Calculated properties

formula & symmetry & case & theory & ΔV/V0 [%] \\
\hline
BSi2P & I-42d, no. 122 & P = 12 GPa & r2SCAN & -7.778 \\
GeSi3 & P3m1, no. 156 & P = 8 GPa & r2SCAN & -7.213 \\
Ruddlesden-Popper Ba2ZrO4 & I4/mmm, no. 139 & P = 3 GPa & r2SCAN & -2.387 \\
Ba3ZnAs2O & P4/mmm & at 2 GPa & r2SCAN & -5.187 \\